Computed values

Rb$_{3}$HoTm$_{2}$O$_{6}$ in C2/m / DFT (r2SCAN) / electrons per atom (filled shells, O 2p) 5.1 / band centre from the valence band top (filled shells, O 2p) -1.12 eV
Y2AgGa in Amm2 / DFT (r2SCAN) / electrons per atom (filled shells, Y 4d) 2.0 / band centre from the Fermi level (filled shells, Y 4d) -1.74 eV / electrons per atom (filled shells, Ag 4d) 9.7 / band centre from the Fermi level (filled shells, Ag 4d) -5.34 eV / electrons per atom (filled shells, Ga 4s) 1.2 / band centre from the Fermi level (filled shells, Ga 4s) -6.25 eV
Y$_{3}$Zr$_{3}$CuTe$_{2}$ in P$\bar{6}$2m / DFT (r2SCAN) / electrons per atom (filled shells, Y 4d) 2.3 / band centre from the Fermi level (filled shells, Y 4d) -1.84 eV / electrons per atom (filled shells, Zr 4d) 3.1 / band centre from the Fermi level (filled shells, Zr 4d) -1.28 eV / electrons per atom (filled shells, Cu 3d) 9.5 / band centre from the Fermi level (filled shells, Cu 3d) -3.45 eV
TiFeIr$_{4}$Zn$_{2}$ in P4/mmm / DFT (r2SCAN) / electrons per atom (filled shells, Zn 3d) 9.9 / band centre from the Fermi level (filled shells, Zn 3d) -7.15 eV
Bi(HSeO$_{3}$)(SeO$_{3}$) in Cmc2$_{1}$ / r2SCAN+rVV10 / electrons per atom (filled shells, Bi 6s) 1.8 / band centre from the valence band top (filled shells, Bi 6s) -7.89 eV / electrons per atom (filled shells, Bi 6p) 1.3 / band centre from the valence band top (filled shells, Bi 6p) -3.69 eV / electrons per atom (filled shells, H 1s) 0.3 / band centre from the valence band top (filled shells, H 1s) -6.63 eV
Cu$_{4}$Zn$_{4}$Ga in I4/mmm / DFT (r2SCAN) / electrons per atom (filled shells, Ga 4p) 3.4 / band centre from the Fermi level (filled shells, Ga 4p) -4.24 eV
LaZn$_{2}$Al$_{3}$ in C2/m / DFT (r2SCAN) / electrons per atom (filled shells, La 5d) 2.5 / band centre from the Fermi level (filled shells, La 5d) -2.15 eV / electrons per atom (filled shells, La 4f) 0.2 / band centre from the Fermi level (filled shells, La 4f) -1.47 eV / electrons per atom (filled shells, Zn 3d) 9.9 / band centre from the Fermi level (filled shells, Zn 3d) -7.88 eV
YCu9In2 in R-3m / DFT (r2SCAN) / electrons per atom (filled shells, In 5p) 2.6 / band centre from the Fermi level (filled shells, In 5p) -3.69 eV
GeTa$_{2}$O$_{6}$ in Cc / DFT (r2SCAN) / electrons per atom (filled shells, Ge 4s) 1.6 / band centre from the valence band top (filled shells, Ge 4s) -4.15 eV / electrons per atom (filled shells, Ge 4p) 1.1 / band centre from the valence band top (filled shells, Ge 4p) -3.17 eV / electrons per atom (filled shells, Ta 5d) 2.3 / band centre from the valence band top (filled shells, Ta 5d) -4.85 eV
CaLaMg$_{2}$Co in P4/mmm / DFT (r2SCAN) / electrons per atom (filled shells, La 5d) 3.2 / band centre from the Fermi level (filled shells, La 5d) -1.57 eV / electrons per atom (filled shells, La 4f) 0.2 / band centre from the Fermi level (filled shells, La 4f) -1.04 eV / electrons per atom (filled shells, Co 3d) 8.1 / band centre from the Fermi level (filled shells, Co 3d) -1.76 eV
Cs2Zn3PuF12 in C2/m / r2SCAN+U / electrons per atom (filled shells, Pu 5f) 4.6 / band centre from the valence band top (filled shells, Pu 5f) -2.32 eV / electrons per atom (filled shells, F 2p) 5.7 / band centre from the valence band top (filled shells, F 2p) -3.68 eV
LaErO$_{3}$ in Pnma / DFT (r2SCAN) / electrons per atom (filled shells, La 5d) 1.2 / band centre from the valence band top (filled shells, La 5d) -1.82 eV / electrons per atom (filled shells, La 4f) 0.2 / band centre from the valence band top (filled shells, La 4f) -1.03 eV / electrons per atom (filled shells, Er 5d) 1.2 / band centre from the valence band top (filled shells, Er 5d) -1.93 eV
Ce$_{3}$Th$_{3}$O$_{11}$ in Pm / r2SCAN+U / electrons per atom (filled shells, Th 5f) 0.6 / band centre from the Fermi level (filled shells, Th 5f) -3.60 eV / electrons per atom (filled shells, O 2p) 4.7 / band centre from the Fermi level (filled shells, O 2p) -3.93 eV
ordered Mg$_{0.5}$Zn$_{0.5}$Ag in Fm$\bar{3}$m / DFT (r2SCAN) / electrons per atom (filled shells, Ag 4d) 9.9 / band centre from the Fermi level (filled shells, Ag 4d) -5.39 eV / electrons per atom (filled shells, Zn 3d) 10 / band centre from the Fermi level (filled shells, Zn 3d) -7.65 eV
Ba$_{2}$CaPdO$_{6}$ in Fm$\bar{3}$m / DFT (r2SCAN) / electrons per atom (filled shells, Ba 5p) 5.9 / band centre from the Fermi level (filled shells, Ba 5p) -10.74 eV / electrons per atom (filled shells, Pd 4d) 7.5 / band centre from the Fermi level (filled shells, Pd 4d) -4.86 eV / electrons per atom (filled shells, O 2p) 5.1 / band centre from the Fermi level (filled shells, O 2p) -1.80 eV
La$_{2}$ScSnC in P4/mmm / DFT (r2SCAN) / electrons per atom (filled shells, La 5d) 2.1 / electrons per atom (filled shells, La 4f) 0.2 / band centre from the Fermi level (filled shells, La 4f) -1.70 eV / electrons per atom (filled shells, Sc 3d) 1.6 / band centre from the Fermi level (filled shells, Sc 3d) -1.73 eV / electrons per atom (filled shells, Sn 5s) 1.4
K$_{2}$TlCdCl$_{5}$ in Immm / r2SCAN+rVV10 / electrons per atom (filled shells, K 3p) 6.0 / band centre from the valence band top (filled shells, K 3p) -11.55 eV / electrons per atom (filled shells, Tl 6s) 2.0 / band centre from the valence band top (filled shells, Tl 6s) -3.28 eV / electrons per atom (filled shells, Tl 6p) 0.6 / electrons per atom (filled shells, Cd 4d) 10
Ba$_{4}$NTe in C2/c / r2SCAN+rVV10 / electrons per atom (filled shells, Ba 5p) 6.0 / band centre from the Fermi level (filled shells, Ba 5p) -14.37 eV / electrons per atom (filled shells, N 2p) 4.7 / band centre from the Fermi level (filled shells, N 2p) -2.21 eV / electrons per atom (filled shells, Te 5s) 1.9 / band centre from the Fermi level (filled shells, Te 5s) -11.64 eV
YNi$_{5}$As$_{2}$ in Immm / DFT (r2SCAN) / electrons per atom (filled shells, Y 4d) 2.2 / band centre from the Fermi level (filled shells, Y 4d) -3.00 eV / electrons per atom (filled shells, Ni 3d) 8.8 / band centre from the Fermi level (filled shells, Ni 3d) -2.09 eV / electrons per atom (filled shells, As 4s) 1.6 / band centre from the Fermi level (filled shells, As 4s) -12.68 eV
CuFeI2Br2 in P1 / r2SCAN+U+rVV10 / electrons per atom (filled shells, Cu 3d) 9.8 / band centre from the valence band top (filled shells, Cu 3d) -1.01 eV / electrons per atom (filled shells, Fe 3d) 6.1 / band centre from the valence band top (filled shells, Fe 3d) -5.94 eV / electrons per atom (filled shells, I 5p) 5.4 / band centre from the valence band top (filled shells, I 5p) -2.26 eV
Ac6US12 in #148 / r2SCAN+rVV10 / electrons per atom (filled shells, Ac 6d) 1.7 / electrons per atom (filled shells, Ac 5f) 0.5 / band centre from the valence band top (filled shells, Ac 5f) -2.22 eV / electrons per atom (filled shells, U 6d) 2.8 / electrons per atom (filled shells, U 5f) 2.8 / band centre from the valence band top (filled shells, U 5f) -1.38 eV
YbGaAl in P6$_{3}$/mmc / DFT (r2SCAN) / electrons per atom (filled shells, Yb 5d) 2.0 / band centre from the Fermi level (filled shells, Yb 5d) -3.15 eV / electrons per atom (filled shells, Yb 4f) 13.7 / band centre from the Fermi level (filled shells, Yb 4f) -0.35 eV / electrons per atom (filled shells, Ga 4s) 0.9 / band centre from the Fermi level (filled shells, Ga 4s) -6.97 eV
CaLaNi$_{6}$Pt$_{2}$B$_{2}$ in P6/mmm / DFT (r2SCAN) / electrons per atom (filled shells, Pt 5d) 9.2 / band centre from the Fermi level (filled shells, Pt 5d) -2.94 eV / electrons per atom (filled shells, B 2p) 2.7 / band centre from the Fermi level (filled shells, B 2p) -4.30 eV
PdRh$_{2}$Te$_{6}$ in P$\bar{3}$1m / r2SCAN+rVV10 / electrons per atom (filled shells, Te 5p) 4.1 / band centre from the Fermi level (filled shells, Te 5p) -3.28 eV
La$_{3}$Pd$_{7}$Ge$_{2}$ in I4/mmm / DFT (r2SCAN) / electrons per atom (filled shells, Ge 4s) 1.4 / band centre from the Fermi level (filled shells, Ge 4s) -9.28 eV / electrons per atom (filled shells, Ge 4p) 2.8 / band centre from the Fermi level (filled shells, Ge 4p) -3.38 eV
Mn2ScSe3 in C2/m / DFT (r2SCAN) / electrons per atom (filled shells, Mn 3d) 5.4 / band centre from the Fermi level (filled shells, Mn 3d) -3.98 eV / electrons per atom (filled shells, Sc 3d) 1.9 / band centre from the Fermi level (filled shells, Sc 3d) -3.43 eV / electrons per atom (filled shells, Se 4p) 4.9 / band centre from the Fermi level (filled shells, Se 4p) -4.66 eV
C$_{8}$H$_{7}$N$_{3}$OS in P2$_{1}$/c / r2SCAN+rVV10 / electrons per atom (filled shells, N 2p) 3.2 / band centre from the valence band top (filled shells, N 2p) -4.57 eV / electrons per atom (filled shells, S 3p) 3.7 / band centre from the valence band top (filled shells, S 3p) -3.20 eV
RbRhSeS in R3m / DFT (r2SCAN) / electrons per atom (filled shells, S 3p) 4.7 / band centre from the valence band top (filled shells, S 3p) -3.08 eV
CaIn$_{4}$Sn in Cmcm / DFT (r2SCAN) / electrons per atom (filled shells, In 5s) 1.3 / band centre from the Fermi level (filled shells, In 5s) -5.13 eV / electrons per atom (filled shells, In 5p) 2.0 / band centre from the Fermi level (filled shells, In 5p) -3.14 eV / electrons per atom (filled shells, Sn 5s) 1.6 / band centre from the Fermi level (filled shells, Sn 5s) -6.52 eV
La$_{6}$Ti$_{3}$O$_{5}$Se$_{9}$ in C2/m / DFT (r2SCAN) / electrons per atom (filled shells, O 2p) 4.8 / band centre from the Fermi level (filled shells, O 2p) -4.82 eV / electrons per atom (filled shells, Se 4p) 4.6 / band centre from the Fermi level (filled shells, Se 4p) -3.01 eV
BaZnSn in P63/mmc / DFT (r2SCAN) / electrons per atom (filled shells, Ba 5p) 6.0 / band centre from the Fermi level (filled shells, Ba 5p) -13.99 eV / electrons per atom (filled shells, Zn 3d) 10 / band centre from the Fermi level (filled shells, Zn 3d) -7.45 eV / electrons per atom (filled shells, Sn 5s) 1.7 / band centre from the Fermi level (filled shells, Sn 5s) -7.17 eV
lanthanum tetraphosphate in C2/c / DFT (r2SCAN) / electrons per atom (filled shells, O 2p) 4.9 / band centre from the valence band top (filled shells, O 2p) -2.77 eV